Simulation summary

According to r2SCAN, tetragonal GaIn3Au4Sr2 (No. 115) has a DOS at EF of 0.43 per eV per atom.